{"compound": "thiospinel CoRh2S4", "method": "r2SCAN+rVV10", "net magnetic moment [μB/formula unit]": 0.00}
{"compound": "PdAl4", "space_group": "Ccce, #68", "method": "r2SCAN meta-GGA", "magnetic moment [μB per formula unit]": 0.00}
{"compound": "Cu3TiO4", "space_group": "P2/m, #10", "method": "r2SCAN+U+rVV10", "magnetic moment [μB/formula unit]": 0.00}
{"compound": "chromium aluminum carbide MAX phase", "space_group": "P6_3/mmc, #194", "method": "DFT (PBEsol)", "net moment per formula unit [μB]": 0.00}
{"compound": "TaFe2B2", "space_group": "I4/mmm, #139", "method": "r2SCAN+rVV10", "remark": "the magnetic order is undecided", "net moment m per formula unit [μB]": 0.00}
{"compound": "LaAu2Sb2", "space_group": "P4/nmm, #129", "method": "r2SCAN+rVV10", "net moment per formula unit [μB]": 0.00}
{"compound": "Ca2Sn3O8", "space_group": "R-3m", "method": "HSE06 hybrid DFT", "magnetic moment [μB per formula unit]": 0.00}
{"compound": "Ca2NiRh2", "space_group": "Immm, #71", "method": "r2SCAN meta-GGA", "magnetic moment per formula unit [μB]": 0.00}
{"compound": "Li2Fe3NbO8", "space_group": "Cc, #9", "method": "r2SCAN meta-GGA", "net magnetic moment [μB per formula unit]": 0.00}
{"compound": "BaAu2Se2", "space_group": "Fmmm, #69", "method": "r2SCAN+rVV10", "magnetic moment [μB per formula unit]": 0.00}
{"compound": "C20H14MnO10", "space_group": "P-1, #2", "method": "r2SCAN+rVV10", "magnetic moment per formula unit [μB]": 5.00}
{"compound": "Cs2Cu3SbF11", "space_group": "Cm", "method": "r2SCAN+U", "magnetic moment per formula unit [μB]": 0.00}
{"compound": "RaCuNbS4", "space_group": "I-4, #82", "method": "r2SCAN meta-GGA", "total spin moment per formula unit [μB]": 0.00}
{"compound": "half-Heusler MnIrSn", "method": "r2SCAN meta-GGA", "magnetic moment [μB per formula unit]": 0.00}
{"compound": "La3Ag4Si4", "space_group": "Immm", "method": "r2SCAN meta-GGA", "magnetic moment [μB per formula unit]": 0.00}
{"compound": "Sr2InN", "space_group": "P2_1/m, #11", "method": "r2SCAN+rVV10", "total spin moment [μB per formula unit]": 0.00}
{"compound": "Mg7Bi4Te", "space_group": "R-3m", "method": "r2SCAN+rVV10", "net magnetic moment [μB per formula unit]": 0.00}
{"compound": "Mg2Te3O8", "space_group": "C2/c, #15", "method": "r2SCAN meta-GGA", "net moment [μB/formula unit]": 0.00}
{"compound": "Pd6Ga2C", "space_group": "Fm-3m", "method": "DFT (PBEsol)", "net magnetic moment [μB/formula unit]": 0.00}
{"compound": "Sr3Ti2O6", "space_group": "I4/mmm, #139", "method": "r2SCAN+rVV10", "net magnetic moment [μB per formula unit]": 0.00}
{"compound": "Ni3Cd", "space_group": "P6_3/mmc, #194", "method": "HSE03", "remark": "another spin order may be lower", "net magnetic moment [μB per formula unit]": 2.09}
{"compound": "Fe3Sn", "space_group": "Immm", "method": "DFT-LDA", "remark": "another spin order may be lower", "net moment per formula unit [μB]": 5.64}
{"compound": "Ac4InTe3", "space_group": "Pm-3m", "method": "r2SCAN+rVV10", "net magnetic moment [μB per formula unit]": 0.00}
{"compound": "Sr2RuSnO6", "space_group": "C2/m", "method": "DFT (PBEsol)", "remark": "another spin order may be lower", "net magnetic moment [μB/formula unit]": 2.00}
{"compound": "La24HfTi11O60", "space_group": "Pm, #6", "method": "r2SCAN meta-GGA", "magnetic moment [μB/formula unit]": 0.00}
{"compound": "KMnO2", "space_group": "I-42d, #122", "method": "r2SCAN meta-GGA", "total magnetic moment [μB/formula unit]": 0.00}
{"compound": "LaMn2Au4", "space_group": "I4/mmm, #139", "method": "r2SCAN meta-GGA", "magnetic moment [μB per formula unit]": 0.00}
{"compound": "yttrium oxyhydroxide (YO(OH))", "space_group": "R3, #146", "method": "DFT (PBE)", "net magnetic moment [μB per formula unit]": 0.00}
{"compound": "Li2NiSn", "space_group": "F-43m, #216", "method": "r2SCAN meta-GGA", "net moment m per formula unit [μB]": 0.00}
{"compound": "MnRu3", "space_group": "R-3m, #166", "method": "DFT (PBEsol)", "remark": "not the ground state", "magnetic moment [μB per formula unit]": 3.89}
{"compound": "Na2NiVO4", "space_group": "Imma, #74", "method": "r2SCAN meta-GGA", "remark": "another spin order may be lower", "magnetic moment [μB per formula unit]": 3.00}
{"compound": "In8As7PS32", "space_group": "I-4, #82", "method": "HSEsol", "magnetic moment [μB per formula unit]": 0.00}